Simulation summary

[DFT (r2SCAN)] Hf-Pd-Ag compound HfPd5Ag2 (I4/mmm, no. 139): energy above the hull (EAH) = 0.0 meV atom⁻¹, cohesive energy per atom = 4.57 eV/atom, N(EF) = 0.32 per eV per atom, Sommerfeld parameter γ from the bare DOS at EF = 6.08 mJ/(mol K²), theoretical density = 12.05 g/cc, E_form (SOC) = -0.491 eV/atom
[r2SCAN+rVV10] zinc indium telluride (ZnIn2Te4) (I-4, no. 82): S_vib(50 K) = 60.9 J/(mol K), S_vib(100 K) = 139.3 J/(mol K), S_vib(200 K) = 245.0 J/(mol K), S_vib(298 K) = 312.2 J/(mol K), S_vib(600 K) = 431.9 J/(mol K), S_vib(1000 K) = 520.8 J/(mol K)
[DFT (r2SCAN)] Ni-Au-Sn compound NiAu2Sn2 (I4_1/amd, no. 141): energy above the hull (EAH) = 108 meV atom⁻¹, cohesive energy per atom = 3.65 eV/atom, N(EF) = 0.42 per eV per atom, Sommerfeld parameter γ from the bare DOS at EF = 4.95 mJ/(mol K²), theoretical density = 11.91 g/cc, E_form (SOC) = -0.050 eV/atom
[DFT (r2SCAN)] Na3ScU2S6 (sodium scandium uranium sulfide) (C2/m, no. 12): energy above the hull (EAH) = 15 meV atom⁻¹, cohesive energy per atom = 4.82 eV/atom, N(EF) = 0.08 per eV per atom, Sommerfeld parameter γ from the bare DOS at EF = 2.3 mJ/(mol K²), theoretical density = 4.77 g/cc, E_form (SOC) = -1.817 eV/atom
[r2SCAN+rVV10] NiNSe (P2_1/c, no. 14): energy above the hull (EAH) = 130 meV atom⁻¹, cohesive energy per atom = 4.26 eV/atom, N(EF) = 0.41 per eV per atom, Sommerfeld parameter γ from the bare DOS at EF = 2.91 mJ/(mol K²), theoretical density = 4.85 g/cc
[DFT (r2SCAN)] TbCo3B2 (terbium cobalt boride) (P6/mmm, no. 191): energy above the hull (EAH) = 27 meV atom⁻¹, N(EF) = 0.32 per eV per atom, Sommerfeld parameter γ from the bare DOS at EF = 4.56 mJ/(mol K²), theoretical density = 9.19 g/cc, non-4f contribution to the total magnetic moment = 0.00 μB per formula unit
[DFT (r2SCAN)] Ta5B6 (tantalum boride) (Cmmm, no. 65): mass-specific heat capacity at room temperature = 0.208 kJ/(kg K), Cel = 2 J/(mol K)
[r2SCAN, harmonic, at constant volume] Ta3B2 (tantalum boride) (P4/mbm, no. 127): isochoric heat capacity at 298 K from r2SCAN harmonic lattice dynamics = 100.0 J/(mol K)
[PBEsol+DMFT] Pb2RuTaO6 (P4/mmm), at 10 GPa: linear specific heat coefficient γ = 21.80 mJ/(mol K²)
[PBEsol+DMFT] Na2TiNi2S4 (C2/m): linear specific heat coefficient γ = 19.224 mJ/(mol K²)
[r2SCAN+U] MnAs2O4 (P4_2/mbc, no. 135): S_vib(50 K) = 14.7 J/(mol K), S_vib(100 K) = 47.6 J/(mol K), S_vib(200 K) = 109.2 J/(mol K), S_vib(298 K) = 159.6 J/(mol K), S_vib(600 K) = 266.7 J/(mol K), S_vib(1000 K) = 352.1 J/(mol K)
[PBEsol+DMFT] γ-iron disilicide(110) slab (FeSi2), slab thickness = 5.7 Å: linear specific heat coefficient γ = 6.063 mJ/(mol K²)
[DFT (r2SCAN)] Y-Zr-Zn compound YZr2Zn9 (R-3m, no. 166): energy above the hull (EAH) = 0.0 meV atom⁻¹, cohesive energy per atom = 2.76 eV/atom, N(EF) = 0.43 per eV per atom, Sommerfeld parameter γ from the bare DOS at EF = 12.0 mJ/(mol K²), theoretical density = 7.21 g/cc
[PBEsol+DMFT] ScHf2TiC4 (scandium hafnium titanium carbide) (P2/m, no. 10): linear specific heat coefficient γ = 5.416 mJ/(mol K²)
[DFT (r2SCAN)] Na5NpO6 (sodium neptunium oxide) (C2/m, no. 12): S_vib(50 K) = 18 J/(mol K), S_vib(100 K) = 67 J/(mol K), S_vib(200 K) = 179 J/(mol K), S_vib(298 K) = 271 J/(mol K), S_vib(600 K) = 461 J/(mol K), S_vib(1000 K) = 608 J/(mol K)
[DFT (r2SCAN)] Ba-Au compound Ba5Au3 (C2/m, no. 12): energy above the hull (EAH) = 25 meV atom⁻¹, cohesive energy per atom = 3.15 eV/atom, N(EF) = 0.90 per eV per atom, Sommerfeld parameter γ from the bare DOS at EF = 17.04 mJ/(mol K²), theoretical density = 6.76 g/cc, E_form (SOC) = -0.600 eV/atom
[PBEsol+DMFT] Co21Ga2B6 (cobalt gallium boride) (Fm-3m, no. 225), at p = 8 GPa: linear specific heat coefficient γ = 199.98 mJ/(mol K²)
[DFT (r2SCAN)] BaNd2ZnS5 (barium neodymium zinc sulfide) (I4/mcm, no. 140): S_vib(50 K) = 37.8 J/(mol K), S_vib(100 K) = 113.4 J/(mol K), S_vib(200 K) = 233.1 J/(mol K), S_vib(298 K) = 314.1 J/(mol K), S_vib(600 K) = 465.3 J/(mol K), S_vib(1000 K) = 578.7 J/(mol K)
[DFT (r2SCAN)] Mg2CdZnS4 (I-42m): constant-volume heat capacity at 50 K = 45.6 J/(mol K), constant-volume heat capacity at 100 K = 98.4 J/(mol K), constant-volume heat capacity at 200 K = 157.6 J/(mol K), constant-volume heat capacity at 298 K = 178.4 J/(mol K), constant-volume heat capacity at 600 K = 193.6 J/(mol K), constant-volume heat capacity at 1000 K = 197.6 J/(mol K)
[DFT (r2SCAN)] Li2RuO4 (lithium ruthenium oxide) (P4_122, no. 91): energy above the hull (EAH) = 44 meV atom⁻¹, cohesive energy per atom = 4.49 eV/atom, N(EF) = 0.18 per eV per atom, Sommerfeld parameter γ from the bare DOS at EF = 2.94 mJ/(mol K²), theoretical density = 4.10 g/cc
[DFT (r2SCAN)] CsK2ZnF6 (P21/c): energy above the hull (EAH) = 48 meV atom⁻¹, cohesive energy per atom = 3.50 eV/atom, N(EF) = 0.70 per eV per atom, Sommerfeld parameter γ from the bare DOS at EF = 16.4 mJ/(mol K²), theoretical density = 3.58 g/cc
[DFT (r2SCAN)] Ca-Pd compound Ca3Pd4 (R-3, no. 148): energy above the hull (EAH) = 70 meV atom⁻¹, cohesive energy per atom = 3.86 eV/atom, N(EF) = 0.41 per eV per atom, Sommerfeld parameter γ from the bare DOS at EF = 6.79 mJ/(mol K²), theoretical density = 6.28 g/cc
[DFT-PBEsol] BaBi2O6 (barium bismuth oxide) (P-31m, no. 162): lowest ω_opt(Γ) (< 0 if imaginary) = 84.66 cm^-1, direction-averaged optical dielectric constant = 4.386, directionally averaged linear coefficient of thermal expansion (CTE) at room temperature = 5.512 ppm/°C, mean Gruneisen parameter ⟨γ⟩ (300 K) = 0.577, isobaric heat capacity at room temperature = 184.23 J/(mol K), entropy at 298.15 K = 232.38 J/(mol K)
[r2SCAN+rVV10] BaAu2SnS4 (I222): constant-volume heat capacity at 50 K = 83.2 J/(mol K), constant-volume heat capacity at 100 K = 128.0 J/(mol K), constant-volume heat capacity at 200 K = 170.4 J/(mol K), constant-volume heat capacity at 298 K = 184.8 J/(mol K), constant-volume heat capacity at 600 K = 196.0 J/(mol K), constant-volume heat capacity at 1000 K = 198.4 J/(mol K)